| Formula | Space group | System | Method | Remark | Enthalpy of solution at saturation [eV] | Volume change of the host lattice [Å³ per solute atom] | Solute magnetic moment [μ_B] |
|---|---|---|---|---|---|---|---|
| L12 Mn3Ge | Pm-3m | dilute Zr solute | DFT (r2SCAN) | it replaces Mn | 1.56 | 15.0 | 0.3 |